Simulation summary

r2SCAN gives AsCoP (P2_1) a valence-band separation Ev1 − Ev2 of 0.40 eV.